Computed values

r2SCAN+U predicts that kieserite-type CoSeO₄·H₂O has a Bader volume averaged over Co sites of 9.3 Å³, a Bader volume averaged over H sites of 1.7 Å³, a Bader volume averaged over Se sites of 8.1 Å³ and a Bader volume averaged over O sites of 15.1 Å³. r2SCAN with spin–orbit coupling predicts that n-type conduction in Al$_{5}$O$_{3}$N$_{3}$ (Pmm2, #25) has a Seebeck coefficient (1e+18 cm⁻³ doping, 300 K) of -447 uV/K, a Seebeck coefficient (1e+19 cm⁻³ doping, 300 K) of -256 uV/K, a Seebeck coefficient (1e+20 cm⁻³ doping, 300 K) of -101 uV/K and a Seebeck coefficient (1e+21 cm⁻³ doping, 300 K) of -34 uV/K. r2SCAN+rVV10 predicts that amorphous 61Bi$_{2}$O$_{3}$·39Ta$_{2}$O$_{5}$ (remark: a learned potential made the glass) has a Cahill minimum lattice thermal conductivity at 300 K of 0.56 W/(m K), a high-temperature minimum thermal conductivity (Cahill model) of 0.58 W/(m K), a longitudinal wave velocity of 3.21 km/s and a transverse speed of sound of 1.68 km/s. r2SCAN gives Cr$_{5}$B$_{2}$ (C2/c, #15) a total magnetic moment per atom of 0.00 Bohr magnetons per atom. r2SCAN gives PtZnSi (F$\bar{4}$3m, #216) a volume of 16.3 Å3/atom. HSEsol gives La$_{4}$FeSb$_{2}$Se$_{10}$ (Pbcm, #57) a spin magnetic moment of Fe of 3.37 μ_B. r2SCAN+rVV10 with HSE06 band edges gives a fcc Ag (110)/β-YSF (10$\bar{1}$0) stack, lattice match 2 (remark: this method failed a lab check: a barrier's change between two metals on one substrate) an n-type barrier height of 0.388 eV and a p-type barrier height of 3.15 eV. r2SCAN predicts that scheelite-type silver pertechnetate (at a temperature of 300 K) has a lattice thermal conductivity along the a axis of 0.97 W/(m K), a lattice thermal conductivity along the b axis of 0.97 W/(m K) and a c-axis phonon thermal conductivity k$_{ph}$ of 0.85 W/(m K). r2SCAN predicts that Pd$_{2}$PtCu$_{6}$ (C2/m, #12) has a B$_{0}$ of 179 GPa. r2SCAN+rVV10 gives the cubic RhSi (111)/trigonal SrMg$_{2}$As$_{2}$ (0001) interface a shortest interatomic distance across the interface of 2.55 Å and an interfacial dipole shift of 1.39 eV. r2SCAN+U gives NiTaO$_{4}$ (I4$_{1}$md, #109) a magnetization of 0.18 T. r2SCAN predicts that HfZrZn (I4mm) has an EFG V$_{zz}$ (Hf) of 0.11 ×10²¹ V/m², an asymmetry parameter η of the Hf EFG tensor of 0.00, an absolute value of the nuclear quadrupole coupling constant of hafnium of 8.96 MHz, a highest nuclear quadrupole resonance frequency of hafnium of 1.92 MHz, an EFG V$_{zz}$ (Zr) of -0.53 ×10²¹ V/m² and an asymmetry parameter η of the Zr EFG tensor of 0.00.